First-principles data

Within r2SCAN, La₃Ag₃Au₂ (No. 189) is found to have an interband ε2 (3 eV) of 7.8 and an interband ε2 (5 eV) of 5.7.